[r2SCAN meta-GGA] cubic VFeNiAl (space group F-43m): plasma frequency = 1.00 eV, rms Fermi velocity = 1.53 ×10⁵ m/s, resistivity times mean free path = 78.2 ×10⁻¹⁶ Ω m², spin polarisation of current = 100 %
[r2SCAN meta-GGA] tetragonal TaW4Si10 (space group I4/mmm): plasma frequency = 3.08 eV, rms Fermi velocity = 6.10 ×10⁵ m/s, resistivity times mean free path = 32.7 ×10⁻¹⁶ Ω m², lowest plasma frequency = 2.22 eV, highest plasma frequency = 3.43 eV, resistivity times mean free path along best axis = 26.4 ×10⁻¹⁶ Ω m²
[r2SCAN meta-GGA] tetragonal Hf2Ni2Cu (space group P4/mbm): plasma frequency = 4.33 eV, rms Fermi velocity = 4.18 ×10⁵ m/s, resistivity times mean free path = 11.6 ×10⁻¹⁶ Ω m², lowest plasma frequency = 3.80 eV, highest plasma frequency = 5.23 eV, resistivity times mean free path along best axis = 8.13 ×10⁻¹⁶ Ω m²
[r2SCAN meta-GGA] orthorhombic NbRuB (space group Pmma): plasma frequency = 3.24 eV, rms Fermi velocity = 3.04 ×10⁵ m/s, resistivity times mean free path = 15.5 ×10⁻¹⁶ Ω m², lowest plasma frequency = 1.91 eV, highest plasma frequency = 4.67 eV, resistivity times mean free path along best axis = 7.96 ×10⁻¹⁶ Ω m²
[r2SCAN meta-GGA] PrRu4As12 (space group Im-3): plasma frequency = 1.61 eV, rms Fermi velocity = 1.94 ×10⁵ m/s, resistivity times mean free path = 42.2 ×10⁻¹⁶ Ω m²
[r2SCAN meta-GGA] tetragonal VNi15In4 (space group P4/mmm): plasma frequency = 2.65 eV, rms Fermi velocity = 2.42 ×10⁵ m/s, resistivity times mean free path = 21.3 ×10⁻¹⁶ Ω m², lowest plasma frequency = 1.86 eV, highest plasma frequency = 2.96 eV, resistivity times mean free path along best axis = 17.2 ×10⁻¹⁶ Ω m²
[r2SCAN meta-GGA] orthorhombic FeRh6Ir5 (space group Immm): plasma frequency = 4.09 eV, rms Fermi velocity = 3.00 ×10⁵ m/s, resistivity times mean free path = 9.77 ×10⁻¹⁶ Ω m², lowest plasma frequency = 3.65 eV, highest plasma frequency = 4.40 eV, resistivity times mean free path along best axis = 8.56 ×10⁻¹⁶ Ω m²
[r2SCAN meta-GGA] tetragonal ScTaSbO6 (space group P4_2nm): plasma frequency = 1.75 eV, rms Fermi velocity = 3.07 ×10⁵ m/s, resistivity times mean free path = 50.1 ×10⁻¹⁶ Ω m², lowest plasma frequency = 1.74 eV, highest plasma frequency = 1.77 eV, resistivity times mean free path along best axis = 49.3 ×10⁻¹⁶ Ω m²
[r2SCAN meta-GGA] monoclinic Mg2NiGa6 (space group C2/m): plasma frequency = 6.41 eV, rms Fermi velocity = 8.96 ×10⁵ m/s, resistivity times mean free path = 11.2 ×10⁻¹⁶ Ω m², lowest plasma frequency = 5.58 eV, highest plasma frequency = 6.99 eV, resistivity times mean free path along best axis = 9.80 ×10⁻¹⁶ Ω m²
[r2SCAN meta-GGA] Sc2IrGa3 (space group Fmmm): plasma frequency = 3.82 eV, rms Fermi velocity = 4.85 ×10⁵ m/s, resistivity times mean free path = 17.4 ×10⁻¹⁶ Ω m², lowest plasma frequency = 3.18 eV, highest plasma frequency = 4.62 eV, resistivity times mean free path along best axis = 12.0 ×10⁻¹⁶ Ω m²
[r2SCAN meta-GGA] SrRhAl6 (space group P4/mmm): plasma frequency = 5.14 eV, rms Fermi velocity = 7.73 ×10⁵ m/s, resistivity times mean free path = 15.2 ×10⁻¹⁶ Ω m², lowest plasma frequency = 3.93 eV, highest plasma frequency = 5.64 eV, resistivity times mean free path along best axis = 12.6 ×10⁻¹⁶ Ω m²
[r2SCAN meta-GGA] orthorhombic Y2RhAuGa4 (space group Amm2): plasma frequency = 3.93 eV, rms Fermi velocity = 5.44 ×10⁵ m/s, resistivity times mean free path = 18.2 ×10⁻¹⁶ Ω m², lowest plasma frequency = 3.25 eV, highest plasma frequency = 4.67 eV, resistivity times mean free path along best axis = 13.0 ×10⁻¹⁶ Ω m²
[r2SCAN meta-GGA] tetragonal Mn6NiPt (space group P4/mmm): plasma frequency = 4.10 eV, rms Fermi velocity = 4.62 ×10⁵ m/s, resistivity times mean free path = 14.2 ×10⁻¹⁶ Ω m², lowest plasma frequency = 3.66 eV, highest plasma frequency = 4.30 eV, resistivity times mean free path along best axis = 12.9 ×10⁻¹⁶ Ω m²
[r2SCAN meta-GGA] hexagonal LaPtP (space group P-6m2): plasma frequency = 2.58 eV, rms Fermi velocity = 3.60 ×10⁵ m/s, resistivity times mean free path = 32.2 ×10⁻¹⁶ Ω m², lowest plasma frequency = 2.14 eV, highest plasma frequency = 2.77 eV, resistivity times mean free path along best axis = 29.6 ×10⁻¹⁶ Ω m²
[r2SCAN meta-GGA] tetragonal CoRuGa2 (space group P4/mmm): plasma frequency = 4.61 eV, rms Fermi velocity = 6.03 ×10⁵ m/s, resistivity times mean free path = 14.3 ×10⁻¹⁶ Ω m², lowest plasma frequency = 4.50 eV, highest plasma frequency = 4.82 eV, resistivity times mean free path along best axis = 12.7 ×10⁻¹⁶ Ω m²
[r2SCAN meta-GGA] orthorhombic WAlGe (space group Fdd2): plasma frequency = 3.57 eV, rms Fermi velocity = 4.05 ×10⁵ m/s, resistivity times mean free path = 16.2 ×10⁻¹⁶ Ω m², lowest plasma frequency = 3.42 eV, highest plasma frequency = 3.67 eV, resistivity times mean free path along best axis = 15.3 ×10⁻¹⁶ Ω m²